At the DFT (r2SCAN) level, Sc2VAl3 (R-3m) shows a net spin moment of 0.00 Bohr magnetons per atom. At the DFT (r2SCAN) level, Y₆Rh₂Ag (Immm, orthorhombic) shows a net spin moment of 0.08 Bohr magnetons per atom. At the DFT (r2SCAN) level, NaCoGe₂O₆ (P-31m, trigonal) shows a net spin moment of 0.00 Bohr magnetons per atom. According to DFT (r2SCAN), UMo₂O₈ (Pban, orthorhombic) has a net spin moment of 0.00 Bohr magnetons per atom. At the r²SCAN+rVV10 level, aluminate sodalite Sr₄Al₆O₁₂S shows a net spin moment of 0.00 Bohr magnetons per atom. At the r²SCAN+rVV10 level, Ag₂IrBr₄F₂ (C2/m, monoclinic) shows a net spin moment of 0.11 Bohr magnetons per atom. At the mBEEF level, U₂Sb₂BiAs (P-4m2, tetragonal) (remark: doubtful: the cells may be in different spin or electronic states, so their differences needn't come from the stated change) shows a net spin moment of 0.64 Bohr magnetons per atom. At the DFT (r2SCAN) level, Ta3C (P-1) shows a net spin moment of 0.00 Bohr magnetons per atom. At the DFT (r2SCAN) level, NiPt3Al4 (R3) shows a net spin moment of 0.00 Bohr magnetons per atom. According to DFT (r2SCAN), Ga₈As₇N (F-43m, cubic) has a net spin moment of 0.00 Bohr magnetons per atom. According to r²SCAN+rVV10, FrEuBi (P4/nmm, tetragonal) has a net spin moment of 0.00 Bohr magnetons per atom. At the hybrid DFT (HSE06) level, Mn2N (P-31m) (spins up-up-down) shows a net spin moment of 0.64 Bohr magnetons per atom. At the r²SCAN+U+rVV10 level, K₃SrMn₂Cl₉ (P-3m1, trigonal) shows a net spin moment of 0.00 Bohr magnetons per atom. According to PBEsol+SOC, VCo₂ (Immm, orthorhombic) (on the lattice of VPt2) (remark: doubtful) has a net spin moment of 0.64 Bohr magnetons per atom. According to DFT (r2SCAN), FeCoAlB2 (Amm2) has a net spin moment of 0.43 Bohr magnetons per atom. At the DFT (r2SCAN) level, AlTi4Se8 (F-43m) shows a net spin moment of 0.00 Bohr magnetons per atom. According to HSE12s, MnPt₃Ni₄ (P4/mmm, tetragonal) (+1% biaxial strain in the (001) plane, other dimensions held) (remark: not the ground state) has a net spin moment of 1.21 Bohr magnetons per atom. According to DFT (r2SCAN), FeCo₂Ga₃ (P4/mmm, tetragonal) (remark: doubtful: it relaxed to a cell whose proportions differ from the given one's by over 8%) has a net spin moment of 0.34 Bohr magnetons per atom. At the r²SCAN+U level, Mg2TiO2(BO3) (Pbam) shows a net spin moment of 0.00 Bohr magnetons per atom. At the DFT (r2SCAN) level, Cs₂TlF₆ (Fm-3m, cubic) shows a net spin moment of 0.11 Bohr magnetons per atom. At the r²SCAN+rVV10 level, ordered Cd₀.₅Zn₀.₅S (I-42d, tetragonal) shows a net spin moment of 0.00 Bohr magnetons per atom. According to DFT (r2SCAN), Ti4Mn4Al (Pmma) has a net spin moment of 0.51 Bohr magnetons per atom. At the HSEsol level, face-centered cubic Sr shows a net spin moment of 0.16 Bohr magnetons per atom. At the DFT (r2SCAN) level, Ti₇As₄ (C2/m, monoclinic) shows a net spin moment of 0.00 Bohr magnetons per atom.